Computed values

formula & theory & result \\
\hline
L21 Co$_2$FeAl(111) grown on rhombohedral CdCl$_2$(0001) & r2SCAN+rVV10 & smallest cross-interface atomic separation 2.33 Å; interfacial dipole shift -0.0878 eV \\
trigonal SiO$_2$(10$\bar{1}$0) grown on hexagonal AlN(10$\bar{1}$0), coincidence cell 2 & r2SCAN+rVV10 & smallest cross-interface atomic separation 1.73 Å \\
bcc Ta(100) grown on tetragonal NbP(001) & r2SCAN+rVV10 & smallest cross-interface atomic separation 2.66 Å \\
rhombohedral Zr$_3$O(0001) grown on benitoite-type BaTiSi$_3$O$_9$(11$\bar{2}$0) & r2SCAN+rVV10 & smallest cross-interface atomic separation 2.17 Å; interfacial dipole shift -0.19 eV \\
B2 YAg(110) grown on SiO$_2$(110) (I$\bar{4}$2d) & r2SCAN+rVV10 & smallest cross-interface atomic separation 2.12 Å \\
I4/mmm MoSi2(001) on Cmcm HfSi2(010) & r2SCAN+rVV10 & smallest cross-interface atomic separation 2.49 Å \\
β′-TaRu(110) grown on trigonal Pd$_3$P$_2$S$_8$(0001) & r2SCAN+rVV10 & smallest cross-interface atomic separation 2.14 Å; interfacial dipole shift -0.93 eV \\
P-6m2 ZrTe(10-10) on F-43m BeS(110) & r2SCAN+rVV10 & smallest cross-interface atomic separation 3.61 Å; interfacial dipole shift -0.02 eV \\
orthorhombic PtSi(101) grown on rhombohedral CsICl$_2$(11$\bar{2}$0) & r2SCAN+rVV10 & smallest cross-interface atomic separation 2.21 Å; interfacial dipole shift 0.81 eV \\
cubic LaNi$_2$(100) grown on hexagonal ZnO(10$\bar{1}$0) & r2SCAN+rVV10 & smallest cross-interface atomic separation 2.24 Å \\
cubic Si(111) grown on rhombohedral YOF(0001) & r2SCAN+rVV10 & smallest cross-interface atomic separation 3.33 Å \\
MAX-phase Ti$_2$GaN(10$\bar{1}$0) grown on cubic TiPtSn(110) & r2SCAN+rVV10 & smallest cross-interface atomic separation 2.53 Å; interfacial dipole shift -0.45 eV \\
CrB-type TaB(111) grown on skutterudite IrAs$_3$(110) & r2SCAN+rVV10 & smallest cross-interface atomic separation 2.10 Å; interfacial dipole shift -0.74 eV \\
hexagonal Re(0001) grown on rhombohedral AgScO$_2$(0001) & r2SCAN+rVV10 & smallest cross-interface atomic separation 2.72 Å; interfacial dipole shift 1.10 eV \\
delafossite PtCoO$_2$(0001) grown on orthorhombic Si$_2$N$_2$O(010), coincidence cell 3 & r2SCAN+rVV10 & smallest cross-interface atomic separation 2.02 Å; interfacial dipole shift -0.406 eV \\
β-W(110) grown on 1:2 ordered perovskite Ba$_3$MgNb$_2$O$_9$(11$\bar{2}$0) & r2SCAN+rVV10 & smallest cross-interface atomic separation 1.94 Å; interfacial dipole shift 1.55 eV \\
bcc Li(110) grown on α-V$_2$C(110), coincidence cell 2 & r2SCAN+rVV10 & smallest cross-interface atomic separation 2.01 Å \\
trigonal GeO$_2$(10$\bar{1}$1) grown on rhombohedral B(11$\bar{2}$0) & r2SCAN+rVV10 & smallest cross-interface atomic separation 1.42 Å \\
NaCl-type ThGe(100) grown on β-Lu$_2$Si$_2$O$_7$(010) & r2SCAN+rVV10 & smallest cross-interface atomic separation 2.49 Å; interfacial dipole shift 1.91 eV \\
cubic Ir(111) grown on rhombohedral B$_6$P(10$\bar{1}$1), coincidence cell 2 & r2SCAN+rVV10 & smallest cross-interface atomic separation 2.18 Å; interfacial dipole shift -0.397 eV \\
orthorhombic Cu$_3$Sn(001) grown on monoclinic NdSe$_2$(100) & r2SCAN+rVV10 & smallest cross-interface atomic separation 2.55 Å; interfacial dipole shift -0.15 eV \\
bcc V(100) grown on tetragonal Ba$_2$ZrO$_4$(001) & r2SCAN+rVV10 & smallest cross-interface atomic separation 1.97 Å; interfacial dipole shift 3.41 eV \\
cubic PtSn$_2$(111) grown on tetragonal NbP(001) & r2SCAN+rVV10 & smallest cross-interface atomic separation 2.74 Å \\
tetragonal NbP(001) grown on tetragonal Fe$_2$B(101) & r2SCAN+rVV10 & smallest cross-interface atomic separation 2.24 Å \\